First-principles data

1T-RhTe2 [P-3m1] was studied in r²SCAN+rVV10, where its modulus of rigidity (G) equals 22 GPa and its tensile modulus equals 59 GPa. Within r²SCAN, Ag3 Cr3 S8 Ti1 [Cm] is found to have a modulus of rigidity (G) of 22.2 GPa, a tensile modulus of 59.8 GPa, a transverse contraction ratio of 0.35, a calculated density of 4.53 g/cm3, a bulk modulus B of 62.5 GPa and a universal anisotropy index A^U of 3.7. Within r²SCAN, CuInAl4Se8 [C2] is found to have a modulus of rigidity (G) of 24.6 GPa, a tensile modulus of 61.8 GPa, a transverse contraction ratio of 0.26, a calculated density of 4.39 g/cm3, a bulk modulus B of 42.1 GPa and a universal anisotropy index A^U of 0.93. As3 Se1 Zr2 [P4mm] was studied in r²SCAN, where its modulus of rigidity (G) equals 64 GPa and its tensile modulus equals 163 GPa. Within r²SCAN+rVV10, B1 Ba2 S6 [P2_1/c] is found to have a modulus of rigidity (G) of 13.7 GPa, a tensile modulus of 35.9 GPa, a transverse contraction ratio of 0.31, a calculated density of 3.51 g/cm3, a bulk modulus B of 31.7 GPa and a universal anisotropy index A^U of 0.64. BaAg2BiSb [P4/nmm] was studied in r²SCAN+rVV10, where its modulus of rigidity (G) equals 22.0 GPa, its tensile modulus equals 58.3 GPa, its transverse contraction ratio equals 0.33, its calculated density equals 8.19 g/cm3, its bulk modulus B equals 56.0 GPa and its universal anisotropy index A^U equals 0.12. Within r²SCAN, LuPtSi [Pnma] is found to have a modulus of rigidity (G) of 72 GPa and a tensile modulus of 186 GPa. Al1 In2 Pt3 Zr3 [Amm2] was studied in r²SCAN, where its modulus of rigidity (G) equals 70.2 GPa, its tensile modulus equals 182 GPa, its transverse contraction ratio equals 0.30, its calculated density equals 10.8 g/cm3, its bulk modulus B equals 150 GPa and its universal anisotropy index A^U equals 0.40. Within r²SCAN, In1 Mg3 Rh2 [Cmmm] is found to have a modulus of rigidity (G) of 27.9 GPa, a tensile modulus of 76.2 GPa, a transverse contraction ratio of 0.37, a calculated density of 6.42 g/cm3, a bulk modulus B of 93.5 GPa and a universal anisotropy index A^U of 65. B2 Co1 Ir1 N2 Y2 [P-4m2] was studied in r²SCAN, where its modulus of rigidity (G) equals 114 GPa, its tensile modulus equals 291 GPa, its transverse contraction ratio equals 0.27, its calculated density equals 8.28 g/cm3, its bulk modulus B equals 214 GPa and its universal anisotropy index A^U equals 0.14. Within r²SCAN, BaCeN2 [P63/mmc] is found to have a modulus of rigidity (G) of 43.6 GPa, a tensile modulus of 116 GPa, a transverse contraction ratio of 0.33, a calculated density of 6.88 g/cm3, a bulk modulus B of 113 GPa and a universal anisotropy index A^U of 0.53. Bi1 Mn1 O6 Sr3 [P2_1/c] was studied in r²SCAN+U, where its modulus of rigidity (G) equals 52.4 GPa, its tensile modulus equals 131 GPa, its transverse contraction ratio equals 0.25, its calculated density equals 6.14 g/cm3, its bulk modulus B equals 85.3 GPa and its universal anisotropy index A^U equals 0.22.